Simulation summary

Q: What does r²SCAN+rVV10 give for Th2PON (P3m1)?
A: The V/N is 19.2 Å³/atom.

Task: estimate the r2SCAN result for orthorhombic Cr₂C (No. 60).
Answer: V/N 10.6 Å³/atom